Compound  Symmetry  Method  Remark  Net magnetic moment [μB per formula unit]
K2Na5F  P-3m1  DFT (r2SCAN)  -  0.00
CoNi3  I4/mmm  MS-PBEl  -  3.83
anti-Th3P4-type Gd4Sb3  -  r2SCAN+rVV10  -  31.00
NiPt6Be  Fm-3m  DFT (r2SCAN)  -  1.54
Ni2InGe  P21/c  DFT (r2SCAN)  -  0.00
MgFePd6  Cmcm  vdW-DF2  another spin order may be lower  4.20
Ru2PtCoAl2  P4mm  DFT-PBE  another spin order may be lower  2.41
Th4PdAu  I422  DFT (r2SCAN)  -  0.00
MgMnSeTe  Pm  DFT-PBEsol  -  0.00
CoNi4Au3  Cmmm  HISS  doubtful: the cell isn't fully relaxed; another spin order may be lower  5.99
InS3  C2  hybrid DFT (HSE06)  -  0.00
YThN2  R-3m  r2SCAN+rVV10  -  0.00
Li2YF5  Pmmn  DFT (LDA)  -  0.00
Cs2TlBiBr6  P4/m  r2SCAN+rVV10  -  0.00
LaCoPtAs2  I-4m2  hybrid DFT (HSE06)  another spin order may be lower  1.85
Mg2IrCu3  R-3m  DFT-PBEsol  -  0.00
RbGdTe2  R-3m  DFT-PBE  -  0.00
ZrSb  Fm-3m  DFT-PBE  -  0.00
CrAu8Ag2  P-1  optPBE-vdW  not the ground state  3.87
SeF6 (selenium hexafluoride)  R-3  r2SCAN+rVV10  -  0.00
CeScAs  I4/mmm  DFT (r2SCAN)  -  2.76
IrCo4Ni2  R3m  DFT-PBEsol  another spin order may be lower  8.02
FrAgAt2  I-4m2  r2SCAN+rVV10  -  0.00
Zr3PbC  Pm-3m  DFT (r2SCAN)  -  0.00
Hf5Mn4Co  P4/mmm  BLYP  -  1.44
CoAs2O6  P-31m  LDA+U  not the ground state  3.00
AgHg2GaSe4  I-42m  r2SCANh  -  0.00
AgScS2  R3m  r2SCAN+rVV10  -  0.00
Sr3Cu2Fe2O5S2  I4/mmm  DFT (r2SCAN)  -  0.00
AgMnSe2  P3m1  DFT (r2SCAN)  -  4.0
BaCaCl4  P21/c  r2SCAN+rVV10  -  0.00
Fe2AlB2  Cmmm  optB88-vdW  -  2.37